Calculated properties

We ran SCAN+rVV10 on ordered GaAs₀.₂₅P₀.₂₅Sb₀.₅ (space group I-4, No. 82) and found that its unit cell volume is 393.3 Å³ and its number of atoms in the cell is 16.

When HfV₂Mn (space group Immm, No. 71) is calculated with hybrid DFT (HSE06), the unit cell volume is 115.3 Å³ and the number of formula units Z is 2.

We ran r²SCAN+rVV10 on LiTlBe₂S₄ (space group I-4, No. 82) and found that its unit cell volume is 289.4 Å³, its number of atoms in the cell is 16 and its volume per atom is 18.09 Å³.

When WMoRu₅Cu (space group Amm2, No. 38) is calculated with DFT (PBEsol), the unit cell volume is 217.6 Å³ and the number of formula units Z is 2.

We ran DFT (PBEsol) on fergusonite YNbO₄ and found that its unit cell volume (24 atoms) is 289.6 Å³.

When Bi2O2Se (space group I4/mmm) is calculated with DFT (PBEsol), the unit cell volume (Z = 2) is 181.9 Å³.

When CsRbSrSn₂S₄ (space group Cm, No. 8) is calculated with DFT (PBEsol), the unit cell volume is 546.1 Å³, the number of atoms in the cell is 18 and the volume per atom is 30.34 Å³.

When RbLaTl₂Br₆ (space group R3, No. 146) is calculated with DFT (PBEsol), the unit cell volume (hexagonal axes) is 1211 Å³ and the number of formula units Z is 3.

When delta-HfN is calculated with DFT (PBEsol), the unit cell volume is 90.94 Å³, the number of formula units Z is 4 and the volume per atom is 11.37 Å³.

When La₂Pa₂Se₇ (space group Imm2, No. 44) is calculated with r²SCAN+rVV10, the unit cell volume is 570.2 Å³, the number of atoms in the cell is 22 and the volume per atom is 25.92 Å³.

We ran EAM (force field) on W₅Ta₄ (space group I4/mmm, No. 139) and found that its unit cell volume (18 atoms) is 300.1 Å³ and its volume per atom is 16.67 Å³.

We ran r²SCAN+SOC on ordered Ga₀.₂₅Al₀.₇₅P₀.₇₅As₀.₂₅ (space group Amm2, No. 38) and found that its unit cell volume (16 atoms) is 336.9 Å³.